## La20Al20O60 glass, substitutional vanadium impurity at the Al site
HSE06 results
remark: this method missed its lab check; a learned potential made the glass
standard deviation over sites of the vertical level above valence band (charge +2 to +1): 0.47 eV
standard deviation over sites of the vertical level above valence band (charge +1 to +2): 0.33 eV
standard deviation over sites of the vertical level above valence band (charge +1 to 0): 0.36 eV
standard deviation over sites of the vertical level above valence band (charge 0 to +1): 0.35 eV
standard deviation over sites of the vertical level above valence band (charge -1 to 0): 0.30 eV

## YBi3O4Cl4 (Pmm2)
r2SCAN+rVV10 results
theoretical least direct gap with spin-orbit coupling: 2.78 eV

## ThZnAsN (P4/nmm), temperature: 300, grain: 20, mass of: N, mass: 28.0
Boltzmann equation in r2SCAN, with N's mass set to 28 results
mean lattice thermal conductivity at 300 K by the Boltzmann equation in r2SCAN, with one element's mass changed: 7.10 W/(m K)
lattice thermal conductivity in its best direction at 300 K by the Boltzmann equation in r2SCAN, with one element's mass changed: 9.51 W/(m K)
lattice thermal conductivity in its worst direction at 300 K by the Boltzmann equation in r2SCAN, with one element's mass changed: 2.28 W/(m K)
ratio of the best direction's lattice thermal conductivity to the worst's at 300 K by the Boltzmann equation in r2SCAN, with one element's mass changed: 4.17
mean lattice thermal conductivity with one isotope of each element at 300 K by the Boltzmann equation in r2SCAN, with one element's mass changed: 7.14 W/(m K)
mean width of the phonons, as a share of their frequency, at 300 K by the Boltzmann equation in r2SCAN, with one element's mass changed: 1.90 %

## LaHgO2Cl (P2_1/m)
r2SCAN shifted to the HSE06 gap results
refractive index at 589 nm (nearly perpendicular to the ab plane): 2.00
refractive index at 589 nm (along b): 2.03
refractive index at 589 nm (at 6° from a): 2.16